DFT results

Compound & Theory & Remark & Interface separation energy [J/m2] \\
\hline
Rh$_2$P (100) grown on Ba$_3$Nb$_2$O$_8$ (01$\bar{1}$2), fit 2 & r2SCAN+rVV10 & this method failed a lab check: work of separation & 1.07 \\